r²SCAN shifted to the HSE06 gap predicts that monoclinic Yb₂SiS₄ [P2₁/m] has a n∞ of 2.43, an electronic part of the relative permittivity (εel) of 5.90, a real refractive index (589 nm) of 2.95, a static electronic birefringence of 0.214, a birefringence Δn at 589 nm of 0.697 and a direct absorption edge (α = 1 μm⁻¹) of 2.03 eV. r²SCAN shifted to the HSE06 gap predicts that orthorhombic LiCuZrSeS₂ [Cmcm] has a n∞ of 3.00, an electronic part of the relative permittivity (εel) of 8.98, a real refractive index (589 nm) of 3.54, a static electronic birefringence of 0.471, a birefringence Δn at 589 nm of 1.293 and a direct absorption edge (α = 1 μm⁻¹) of 0.95 eV. r²SCAN shifted to the HSE06 gap predicts that tetragonal ordered CdSn₀.₅Si₀.₅P₂ [I-4] has a n∞ of 3.09, an electronic part of the relative permittivity (εel) of 9.54, a real refractive index (589 nm) of 3.66, a static electronic birefringence of 0.004, a birefringence Δn at 589 nm of 0.026 and a direct absorption edge (α = 1 μm⁻¹) of 2.06 eV. r²SCAN shifted to the HSE06 gap gives monoclinic disodium diuranate [C2/m] a n∞ of 1.96, an electronic part of the relative permittivity (εel) of 3.82, a real refractive index (589 nm) of 2.01, a static electronic birefringence of 0.067, a birefringence Δn at 589 nm of 0.044 and an Abbe coefficient of 23. r²SCAN+rVV10 shifted to the HSE06 gap gives rhombohedral K₄Np₃S₈ [R-3m] a n∞ of 2.11, an electronic part of the relative permittivity (εel) of 4.43, a real refractive index (589 nm) of 2.23, a static electronic birefringence of 0.184, a birefringence Δn at 589 nm of 0.265 and a direct absorption edge (α = 1 μm⁻¹) of 2.60 eV. r²SCAN shifted to the HSE06 gap predicts that SrZn2N2 [P-3m1] has a n∞ of 2.55, an electronic part of the relative permittivity (εel) of 6.49, a real refractive index (589 nm) of 2.77, a static electronic birefringence of 0.016, a birefringence Δn at 589 nm of 0.081 and a direct absorption edge (α = 1 μm⁻¹) of 1.68 eV. r²SCAN shifted to the HSE06 gap gives Li2Zn(CO3)2 [R-3] a n∞ of 1.67, an electronic part of the relative permittivity (εel) of 2.79, a real refractive index (589 nm) of 1.69, a static electronic birefringence of 0.181, a birefringence Δn at 589 nm of 0.190 and an Abbe coefficient of 63. r²SCAN shifted to the HSE06 gap predicts that CsRa2Nb3O10 [P4/mmm] has a n∞ of 2.08, an electronic part of the relative permittivity (εel) of 4.33, a real refractive index (589 nm) of 2.14, a static electronic birefringence of 0.011, a birefringence Δn at 589 nm of 0.004 and an Abbe coefficient of 24. r²SCAN+rVV10 shifted to the HSE06 gap gives monoclinic C₃H₃O₃N₂Br [P2₁/m] a n∞ of 1.79, an electronic part of the relative permittivity (εel) of 3.21, a real refractive index (589 nm) of 1.84, a static electronic birefringence of 0.454, a birefringence Δn at 589 nm of 0.513 and an Abbe coefficient of 23. r²SCAN shifted to the HSE06 gap predicts that monoclinic CaInF₅ [C2/c] has a n∞ of 1.41, an electronic part of the relative permittivity (εel) of 2.00, a real refractive index (589 nm) of 1.42, a static electronic birefringence of 0.014, a birefringence Δn at 589 nm of 0.015 and an Abbe coefficient of 86. r²SCAN+rVV10 shifted to the HSE06 gap gives C10H8Br4N2Pt [Pc] a n∞ of 2.05, an electronic part of the relative permittivity (εel) of 4.19, a real refractive index (589 nm) of 2.17, a static electronic birefringence of 0.057, a birefringence Δn at 589 nm of 0.085 and an Abbe coefficient of 9.3. r²SCAN shifted to the HSE06 gap gives rhombohedral Li₃Ag₃ZnF₈ [R-3m] a n∞ of 1.63, an electronic part of the relative permittivity (εel) of 2.66, a real refractive index (589 nm) of 1.65, a static electronic birefringence of 0.011, a birefringence Δn at 589 nm of 0.010 and an Abbe coefficient of 43. r²SCAN shifted to the HSE06 gap+SOC gives cubic K₂CaPuO₆ [Fm-3m] a n∞ of 2.04, an electronic part of the relative permittivity (εel) of 4.15, a real refractive index (589 nm) of 2.26, a direct absorption edge (α = 1 μm⁻¹) of 2.17 eV, a theoretical absorption threshold measured from the band-gap energy of 0.00 eV and a direct absorption edge (α = 10 μm⁻¹) of 3.54 eV. r²SCAN+U shifted to the HSE06 gap predicts that trigonal FrMnAtO₆ [P312] has a n∞ of 2.05, an electronic part of the relative permittivity (εel) of 4.22, a real refractive index (589 nm) of 2.18, a static electronic birefringence of 0.193, a birefringence Δn at 589 nm of 0.256 and a direct absorption edge (α = 1 μm⁻¹) of 2.81 eV. r²SCAN+rVV10 shifted to the HSE06 gap gives RbGdBeS3 [Cmcm] a n∞ of 2.13, an electronic part of the relative permittivity (εel) of 4.55, a real refractive index (589 nm) of 2.22, a static electronic birefringence of 0.116, a birefringence Δn at 589 nm of 0.139 and an Abbe coefficient of 18. r²SCAN shifted to the HSE06 gap predicts that tetragonal Ta₄Ni₅Sn₅ [I-4] has a n∞ of 4.75, an electronic part of the relative permittivity (εel) of 22.5, a real refractive index (589 nm) of 4.96, a static electronic birefringence of 0.008, a birefringence Δn at 589 nm of 0.587 and a direct absorption edge (α = 1 μm⁻¹) of 1.02 eV. r²SCAN+rVV10 shifted to the HSE06 gap gives triclinic C₈H₁₉ClGaN [P-1] a n∞ of 1.63, an electronic part of the relative permittivity (εel) of 2.65, a real refractive index (589 nm) of 1.65, a static electronic birefringence of 0.039, a birefringence Δn at 589 nm of 0.044 and an Abbe coefficient of 52. r²SCAN+U+rVV10 shifted to the HSE06 gap predicts that monoclinic KFe₂PdBr₈ [Cm] has a n∞ of 2.19, an electronic part of the relative permittivity (εel) of 4.81, a real refractive index (589 nm) of 2.19, a static electronic birefringence of 0.052, a birefringence Δn at 589 nm of 0.222 and a direct absorption edge (α = 1 μm⁻¹) of 1.45 eV. r²SCAN+rVV10 shifted to the HSE06 gap gives K2BaUTe4 [P2/m] a n∞ of 2.32, an electronic part of the relative permittivity (εel) of 5.39, a real refractive index (589 nm) of 2.58, a static electronic birefringence of 0.189, a birefringence Δn at 589 nm of 0.330 and a direct absorption edge (α = 1 μm⁻¹) of 2.33 eV. r²SCAN+U shifted to the HSE06 gap predicts that cubic lanthanum orthochromite has a n∞ of 2.22, an electronic part of the relative permittivity (εel) of 4.94, a real refractive index (589 nm) of 2.28, an Abbe coefficient of 31, a direct absorption edge (α = 1 μm⁻¹) of 4.70 eV and a theoretical absorption threshold measured from the band-gap energy of 1.22 eV. r²SCAN+rVV10 shifted to the HSE06 gap predicts that monoclinic neptunium(IV) chloride [C2/m] has a n∞ of 1.97, an electronic part of the relative permittivity (εel) of 3.87, a real refractive index (589 nm) of 2.04, a static electronic birefringence of 0.159, a birefringence Δn at 589 nm of 0.193 and an Abbe coefficient of 14. r²SCAN+rVV10 shifted to the HSE06 gap gives trigonal Pu(HPO₃)₂ [P-3m1] a n∞ of 1.72, an electronic part of the relative permittivity (εel) of 2.95, a real refractive index (589 nm) of 1.74, a static electronic birefringence of 0.106, a birefringence Δn at 589 nm of 0.118 and an Abbe coefficient of 36. r²SCAN shifted to the HSE06 gap gives EuCu2SiS4 [I-42m] a n∞ of 2.48, an electronic part of the relative permittivity (εel) of 6.13, a real refractive index (589 nm) of 2.64, a static electronic birefringence of 0.172, a birefringence Δn at 589 nm of 0.208 and a direct absorption edge (α = 1 μm⁻¹) of 2.60 eV. r²SCAN+rVV10 shifted to the HSE06 gap predicts that orthorhombic ordered Hg₀.₅Cd₀.₅S [Pnma] has a n∞ of 2.73, an electronic part of the relative permittivity (εel) of 7.46, a real refractive index (589 nm) of 2.95, a static electronic birefringence of 0.258, a birefringence Δn at 589 nm of 0.422 and a direct absorption edge (α = 1 μm⁻¹) of 1.38 eV. r²SCAN shifted to the HSE06 gap gives trigonal Ba₃CeHf₂O₉ [P-3m1] a n∞ of 2.00, an electronic part of the relative permittivity (εel) of 4.00, a real refractive index (589 nm) of 2.04, a static electronic birefringence of 0.003, a birefringence Δn at 589 nm of 0.003 and an Abbe coefficient of 36. r²SCAN+rVV10 shifted to the HSE06 gap predicts that C19H17Cl2PPd [P-1] has a n∞ of 1.84, an electronic part of the relative permittivity (εel) of 3.38, a real refractive index (589 nm) of 1.89, a static electronic birefringence of 0.146, a birefringence Δn at 589 nm of 0.160 and an Abbe coefficient of 19. r²SCAN+rVV10 shifted to the HSE06 gap predicts that tetragonal NH₄TlCl₄ [I4₁/a] has a n∞ of 1.78, an electronic part of the relative permittivity (εel) of 3.16, a real refractive index (589 nm) of 1.83, a static electronic birefringence of 0.018, a birefringence Δn at 589 nm of 0.020 and an Abbe coefficient of 20. r²SCAN shifted to the HSE06 gap predicts that monoclinic Ba₂ScAlO₅ [Cm] has a n∞ of 1.89, an electronic part of the relative permittivity (εel) of 3.58, a real refractive index (589 nm) of 1.93, a static electronic birefringence of 0.020, a birefringence Δn at 589 nm of 0.026 and an Abbe coefficient of 33. r²SCAN shifted to the HSE06 gap+SOC predicts that rhombohedral TlAuCl₂ [R-3m] has a n∞ of 2.05, an electronic part of the relative permittivity (εel) of 4.20, a real refractive index (589 nm) of 2.14, a static electronic birefringence of 0.277, a birefringence Δn at 589 nm of 0.299 and an Abbe coefficient of 14. r²SCAN+U shifted to the HSE06 gap gives monoclinic Ba₂Mn₂PO₃F₇ [P2₁/c] a n∞ of 1.56, an electronic part of the relative permittivity (εel) of 2.43, a real refractive index (589 nm) of 1.57, a static electronic birefringence of 0.021, a birefringence Δn at 589 nm of 0.022 and an Abbe coefficient of 76. r²SCAN+rVV10 shifted to the HSE06 gap predicts that orthorhombic Sr₂MgAs₂ [Ibam] has a n∞ of 2.73, an electronic part of the relative permittivity (εel) of 7.46, a real refractive index (589 nm) of 3.18, a static electronic birefringence of 0.070, a birefringence Δn at 589 nm of 0.205 and a direct absorption edge (α = 1 μm⁻¹) of 1.97 eV. r²SCAN shifted to the HSE06 gap gives monoclinic La₂CdPtO₆ [P2₁/c] a n∞ of 2.25, an electronic part of the relative permittivity (εel) of 5.05, a real refractive index (589 nm) of 2.32, a static electronic birefringence of 0.048, a birefringence Δn at 589 nm of 0.054 and an Abbe coefficient of 22.